Task: estimate the MACE-MPA-0 (machine-learned potential) result for trigonal PbCd2Se2Te [P3m1, no. 156].
Answer: ΔHf -0.48 eV per atom

Q: What does DFT-HSE06 give for titanium at the magnesium position in a-O-Al-Mg (28.6 at.% Al and 14.3 at.% Mg, balance O) (site-averaged) (remark: this method failed its lab check; a learned potential made the glass; only 3 of 6 sites gave a value)?
A: The U_eff (q = 0) is 0.88 eV.

Task: estimate the DFT (LDA) result for triclinic C48H20I4 [P-1, no. 2].
Answer: cell volume per atom 11.2 Å3/atom

Q: What does DFT-r2SCAN give for the (110) surface of BaTaO3 [Pm-3m]?
A: The surface energy is 1.40 J/m2.

Task: estimate the DFT-r2SCAN result for monoclinic RhGeTe [P21/c, no. 14].
Answer: 4d orbital population per Rh atom (occupied states) 8.3, rhodium 4d band centre (filled states only, valence band top at zero) -2.80 eV, 4s orbital population per Ge atom (occupied states) 1.6, germanium 4s band centre (filled states only, valence band top at zero) -8.26 eV, 4p orbital population per Ge atom (occupied states) 2.5 and germanium 4p band centre (filled states only, valence band top at zero) -3.15 eV

Task: estimate the r²SCAN+U result for monoclinic K2CoSe2O6 [C2/m, no. 12].
Answer: rigidity modulus 29.1 GPa, Young's modulus (Y) 75.3 GPa, Poisson ratio (ν) 0.29, mass density 3.98 g cm⁻³, B 58.0 GPa and universal anisotropy 1.6

Q: What does DFT-r2SCAN give for orthorhombic In2AuPt2MgLa3 [Amm2, no. 38]?
A: The L* value is 78, the CIE 1976 a* coordinate is -3, the b* is 6 and the CIELAB chroma C* is 7.

Q: What does DFT-r2SCAN give for CdMn2SnO6 [R3]?
A: The lowest zone-centre optic mode frequency (negative when imaginary) is 120.6 cm⁻¹.

Q: What does DFT-r2SCAN give for orthorhombic Rh2NiMn3As3 [Amm2, no. 38]?
A: The maximum local spin magnetic moment μ_spin within a sphere is 3.93 μ_B.

Task: estimate the DFT-r2SCAN result for orthorhombic Ni3La4Ge [Pmm2, no. 25] (remark: metallic, and in good metals electrons carry most of the heat).
Answer: bulk/shear modulus ratio 3.61, speed of sound (longitudinal) 3.39 km/s, vt 1.53 km/s, average speed of sound 1.72 km/s, ΘD 178 K and κph,min 0.44 W/(m·K)

Task: estimate the rVV10 result for a neutral selenium monovacancy in monoclinic WNbS3Se [Pm, no. 6] (cell size N_atoms = 36).
Answer: density of states within about 0.4 eV of the Fermi energy 0.400 states/eV per atom

Q: What does r²SCAN+rVV10 give for a-InSnOx (In:Sn = 62:38) (remark: a learned potential made the glass)?
A: The harmonic heat capacity at 100 K is 0.161 J g⁻¹ K⁻¹, the harmonic heat capacity at 150 K is 0.235 J g⁻¹ K⁻¹, the harmonic heat capacity at 200 K is 0.292 J g⁻¹ K⁻¹, the harmonic heat capacity at 250 K is 0.334 J g⁻¹ K⁻¹, the harmonic heat capacity at 300 K is 0.364 J g⁻¹ K⁻¹ and the harmonic heat capacity at 400 K is 0.402 J g⁻¹ K⁻¹.

Q: What does HSE06+BSE give for tetragonal SnZrSi2O8 [I-4, no. 82] (+3% (001) biaxial strain, out-of-plane dimension fixed)?
A: The exciton binding energy (lowest direct state) is 0.548 eV, the EX (lowest bright state) is 3.544 eV, the reflectivity at 589 nm is 13.08 % and the refractive index at 589 nm is 2.133.

Task: estimate the DFT-r2SCAN result for orthorhombic Fe2ZrSiC [Cmcm, no. 63].
Answer: elastic stiffness C44 78.3 GPa, elastic stiffness C55 119 GPa and elastic stiffness C66 79.5 GPa

Q: What does DFT-HSE06 give for trigonal Ti5NbC6 [P-3m1, no. 164] (uniaxial strain ε = -1.5% along [0001])?
A: The computed band gap is 0.00 eV.

Q: What does r²SCAN+rVV10 give for tetragonal Bi4ZnY2 [P-4m2, no. 115]?
A: The resistivity–mean free path product along the worst axis is 50.7 ×10⁻¹⁶ Ω m².